Task: estimate the MACE-MPA-0 (machine-learned potential) result for intermetallic Ru₃RhSn₈ (space group P422, tetragonal) (+1% biaxial strain in the (100) plane).
Answer: energy relative to the unstrained cell 2.621 meV/atom and mean in-plane stress, positive in tension 2.078 GPa

Q: What does PET-OMat-S (machine-learned potential) give for epsilon-TiO (-1.5% biaxial strain in the (0001) plane)?
A: The energy relative to the unstrained cell is 6.999 meV/atom and the mean in-plane stress, positive in tension is -7.084 GPa.

Q: What does LDA give for chalcopyrite-type CuPN₂ (-3.6% uniaxial strain along [001], other dimensions held)?
A: The energy relative to the unstrained cell is 14.57 meV/atom and the uniaxial stress, positive in tension is -14.20 GPa.

Task: estimate the r²SCAN result for rhombohedral LaAlO₃ (space group R3̄c, rhombohedral) (+0.8% uniaxial strain along [0001]).
Answer: energy relative to the unstrained cell 0.842 meV/atom and uniaxial stress, positive in tension 3.077 GPa

Task: estimate the r²SCAN+rVV10 result for Sr₂AlO₃H (space group I4mm, tetragonal) (+1.5% biaxial strain in the (110) plane).
Answer: energy relative to the unstrained cell 4.405 meV/atom and mean in-plane stress, positive in tension 3.553 GPa

Task: estimate the PBEsol result for the platinum oxide PtO₂ (space group Pa3̄, cubic) (+1.2% biaxial strain in the (111) plane).
Answer: energy relative to the unstrained cell 3.844 meV/atom and mean in-plane stress, positive in tension 5.493 GPa

Q: What does PBEsol give for Cs₂Cd₂SSe₂ (space group C2/m, monoclinic) (+1% biaxial strain in the (100) plane)?
A: The energy relative to the unstrained cell is 0.785 meV/atom and the mean in-plane stress, positive in tension is 0.379 GPa.

Q: What does AM05 give for pyrite-type MgO₂ (+3% uniaxial strain along [001])?
A: The energy relative to the unstrained cell is 5.031 meV/atom and the uniaxial stress, positive in tension is 5.850 GPa.

Q: What does EAM (force field) give for intermetallic Co₄Ni₃Cu (space group P2/m, monoclinic) (+2% uniaxial strain along [010])?
A: The energy relative to the unstrained cell is 2.457 meV/atom and the uniaxial stress, positive in tension is 3.368 GPa.

Q: What does r²SCAN give for the sodium magnesium aluminum sulfide NaMg₂AlS₄ (space group I4̄2m, tetragonal) (-2.4% biaxial strain in the (100) plane)?
A: The energy relative to the unstrained cell is 5.614 meV/atom and the mean in-plane stress, positive in tension is -1.697 GPa.

Task: estimate the MACE-MPA-0 (machine-learned potential) result for CaPtPb2O6 (space group Cmmm) (+3% uniaxial strain along [100]).
Answer: energy relative to the unstrained cell 5.805 meV/atom and uniaxial stress, positive in tension 4.204 GPa

Task: estimate the r²SCAN result for Hg₂STe (space group P4̄m2, tetragonal) (+1% biaxial strain in the (001) plane).
Answer: energy relative to the unstrained cell 0.747 meV/atom and mean in-plane stress, positive in tension 0.388 GPa

Q: What does MACE-MPA-0 (machine-learned potential) give for intermetallic YCu₂Sn₂ (space group P4/nmm, tetragonal) (+1% biaxial strain in the (001) plane)?
A: The energy relative to the unstrained cell is 1.085 meV/atom and the mean in-plane stress, positive in tension is 0.824 GPa.

Q: What does PBEsol give for Mg₃Sn₃Se₂Te₄ (space group C2/m, monoclinic) (+3% uniaxial strain along [001])?
A: The energy relative to the unstrained cell is 3.621 meV/atom and the uniaxial stress, positive in tension is 1.404 GPa.

Q: What does MACE-MPA-0+D3(BJ) (machine-learned potential) give for CdHg3S4 (space group P-43m) (+3% biaxial strain in the (110) plane, other dimensions held)?
A: The energy relative to the unstrained cell is 16.86 meV/atom and the mean in-plane stress, positive in tension is 3.249 GPa.

Task: estimate the PBEsol result for Zn₂Mg₂SeTe₃ (space group R3m, rhombohedral) (-1% uniaxial strain along [11-20]).
Answer: energy relative to the unstrained cell 0.469 meV/atom and uniaxial stress, positive in tension -0.524 GPa

Task: estimate the SevenNet-l3i5 (machine-learned potential) result for Ga₅N₃P₂ (space group R3m, rhombohedral) (-1.5% biaxial strain in the (0001) plane).
Answer: energy relative to the unstrained cell 3.180 meV/atom and mean in-plane stress, positive in tension -2.254 GPa

Task: estimate the rev-vdW-DF2 result for TeP₂O₆F₂ (space group P3̄, trigonal) (+1% biaxial strain in the (0001) plane).
Answer: energy relative to the unstrained cell 0.166 meV/atom and mean in-plane stress, positive in tension 0.457 GPa

Q: What does r²SCAN give for In₂TeS (space group Ima2, orthorhombic) (+2.4% biaxial strain in the (001) plane)?
A: The energy relative to the unstrained cell is 4.709 meV/atom and the mean in-plane stress, positive in tension is 1.055 GPa.

Task: estimate the PET-MAD-S 1.6+D3(BJ) (machine-learned potential) result for CdZn₅Se₄Te₂ (space group P31m, trigonal) (+1.6% biaxial strain in the (0001) plane).
Answer: energy relative to the unstrained cell 4.299 meV/atom and mean in-plane stress, positive in tension 1.678 GPa

Q: What does PBEsol give for Sn₂AsS (space group R3̄m, rhombohedral) (-3.6% uniaxial strain along [11-20], other dimensions held) (remark: doubtful)?
A: The energy relative to the unstrained cell is 8.727 meV/atom.

Q: What does GFN1-xTB (tight binding) give for Ag9Cu (space group P4/m) (-1.5% biaxial strain in the (100) plane)?
A: The energy relative to the unstrained cell is 2.356 meV/atom and the mean in-plane stress, positive in tension is -1.384 GPa.

Task: estimate the PBEsol result for LaHgSbS (space group R3̄m, rhombohedral) (-3.6% biaxial strain in the (0001) plane, other dimensions held).
Answer: energy relative to the unstrained cell 35.50 meV/atom and mean in-plane stress, positive in tension -6.037 GPa

Q: What does PET-OMat-S (machine-learned potential) give for Rh4Co5Ni (space group P-6m2) (+2% uniaxial strain along [11-20])?
A: The energy relative to the unstrained cell is 4.073 meV/atom and the uniaxial stress, positive in tension is 5.102 GPa.

Q: What does MACE-MPA-0 (machine-learned potential) give for A15 Ta₃Au (space group Pm3̄n, cubic) (+0.5% uniaxial strain along [001])?
A: The energy relative to the unstrained cell is 0.309 meV/atom and the uniaxial stress, positive in tension is 1.136 GPa.

Q: What does PBEsol give for BaB2O4 (space group R3c) (+1% uniaxial strain along [0001])?
A: The energy relative to the unstrained cell is 0.185 meV/atom and the uniaxial stress, positive in tension is 0.429 GPa.

Task: estimate the LDA result for h-BN (space group P63/mmc) (+1% uniaxial strain along [11-20]).
Answer: energy relative to the unstrained cell 2.274 meV/atom and uniaxial stress, positive in tension 8.464 GPa

Task: estimate the vdW-DF-C09 result for rhombohedral BaTiO3 (space group R3m) (+1% biaxial strain in the (10-10) plane).
Answer: energy relative to the unstrained cell 2.022 meV/atom and mean in-plane stress, positive in tension 2.496 GPa

Q: What does PET-OMat-S (machine-learned potential) give for intermetallic Ca₂Al₃Ga₅ (space group Amm2, orthorhombic) (+2% biaxial strain in the (010) plane)?
A: The energy relative to the unstrained cell is 4.647 meV/atom and the mean in-plane stress, positive in tension is 1.764 GPa.

Q: What does EAM (force field) give for intermetallic Pt₂Pd₃ (space group I4/mmm, tetragonal) (+1% biaxial strain in the (110) plane)?
A: The energy relative to the unstrained cell is 1.738 meV/atom and the mean in-plane stress, positive in tension is 1.839 GPa.

Task: estimate the rVV10 result for 2H-SnS₂ (+1.5% shear strain between [0001] and [11-20]).
Answer: energy relative to the unstrained cell 0.168 meV/atom and shear stress 0.152 GPa

Q: What does rigid-ion Morse (force field) give for ZrGeO4 (space group I41/a) (+4.5% shear strain between [100] and [001])?
A: The energy relative to the unstrained cell is 5.944 meV/atom and the shear stress is 3.990 GPa.